{"formula": "LaAuCuGa2", "sg": "#129", "xc": "DFT (PBEsol)", "volume [Å³ per atom]": 18.9}
{"formula": "Ba2CoPaO6", "sg": "#225", "xc": "r2SCAN+U", "E(VB) − E(VB−1) [eV]": 0.00}